Computed values

According to PBEsol+DMFT, NiAlSn (No. 107) has a Sommerfeld coefficient γ of 4.050 mJ/(mol K²). According to PBEsol+DMFT, YNiHgGe<sub>2</sub> (No. 119) (+2.25% (001) biaxial strain, out-of-plane dimension fixed) has a Sommerfeld coefficient γ of 3.995 mJ/(mol K²). At the PBEsol+DMFT level, CoAg (P-3m1) shows a Sommerfeld coefficient γ of 27.74 mJ/(mol K²). At the PBEsol+DMFT level, HfZrV2Sn2 (Cmcm) shows a Sommerfeld coefficient γ of 12.924 mJ/(mol K²). According to PBEsol+DMFT, Ta5Pd2 (I4/mmm) has a Sommerfeld coefficient γ of 13.454 mJ/(mol K²). At the PBEsol+DMFT level, Hf<sub>4</sub>Mo (No. 166) shows a Sommerfeld coefficient γ of 9.745 mJ/(mol K²). At the PBEsol+DMFT level, the (110) surface of RhPd5 (P4/mmm) (3.9 Å film) shows a Sommerfeld coefficient γ of 39.882 mJ/(mol K²). According to PBEsol+DMFT, IrCo5 (Cm) has a Sommerfeld coefficient γ of 72.66 mJ/(mol K²). According to PBEsol+DMFT, Nb2Co3Cu (R-3m) has a Sommerfeld coefficient γ of 22.656 mJ/(mol K²). According to PBEsol+DMFT, LaZr<sub>2</sub>Ni (No. 123) has a Sommerfeld coefficient γ of 13.468 mJ/(mol K²). At the PBEsol+DMFT level, IrNi2InC (P4/mmm) shows a Sommerfeld coefficient γ of 5.625 mJ/(mol K²). According to PBEsol+DMFT, a (10-10) film of FeGa<sub>2</sub>Al<sub>6</sub> (~12 Å thick, indexed on the ordered crystal's axes, outermost Al replaced by In) has a Sommerfeld coefficient γ of 13.986 mJ/(mol K²).